First-principles data

crystal; space group; method; remark; result
Na4LiI5; R-3m; r2SCAN; -; volume of the conventional unit cell (hexagonal axes, 30 atoms) 966.3 Å³
CrAuSe4; P2/m, monoclinic; GAM; -; volume of the conventional unit cell (Z = 1) 150.7 Å³
molybdenum (Mo); Im-3m, cubic; r2SCAN; -; volume of the conventional unit cell (2 atoms) 31.35 Å³
Zr4PtIn2Ga; I4/mmm, tetragonal; SevenNet-l3i5 (machine-learned potential); doubtful: it relaxed to a cell whose proportions differ from the given one's by over 8%; volume of the conventional unit cell (32 atoms) 656.7 Å³
stannite Cu2CdSiTe4; I-42m, tetragonal; r²SCANh; -; volume of the conventional unit cell (16 atoms) 446.9 Å³
NbSiSb; P4/nmm, tetragonal; r2SCAN; -; "volume of the conventional unit cell 109.7 Å³; number of formula units Z 2"
W2Ru5Cu; Amm2, orthorhombic; HSEsol+SOC; -; "volume of the conventional unit cell 214.2 Å³; number of formula units Z 2"
InGaAl2N4; R3m, rhombohedral; r²SCAN+rVV10+SOC; -; "volume of the conventional unit cell (hexagonal axes, 24 atoms) 283.7 Å³; volume per atom 11.82 Å³"
YPt2Ge; Pnma, orthorhombic; PBEsol; -; "volume of the conventional unit cell 284.9 Å³; number of formula units Z 4"
CaAl4S7; Pmn21, orthorhombic; r2SCAN; -; volume of the conventional unit cell (24 atoms) 574.3 Å³
MnBeZn2O4; I-42m, tetragonal; CAM-B3LYP; -; "volume of the conventional unit cell 170.5 Å³; number of formula units Z 2; volume per atom 10.65 Å³"
B2CSe; I-42d, tetragonal; PBEsol; -; "volume of the conventional unit cell 155.4 Å³; number of formula units Z 4"
Sr2TaMoO6; I4/m; r²SCAN+rVV10; -; volume of the conventional unit cell (20 atoms) 258.0 Å³
ordered Ge0.1Si0.9; Imm2, orthorhombic; GFN1-xTB (tight binding); -; "volume of the conventional unit cell 444.1 Å³; number of atoms in the cell 20"
Li; Fm-3m; r²SCAN+D4; -; "volume of the conventional unit cell 83.67 Å³; number of atoms in the cell 4; volume per atom 20.92 Å³"
AsSeO; I4/mmm, tetragonal; PBEsol; -; "volume of the conventional unit cell 194.4 Å³; number of formula units Z 4; volume per atom 16.20 Å³"